InGaTlSb3 (space group Cc); r²SCAN; average Tl-site bond length (4 nearest neighbors): 2.881 Å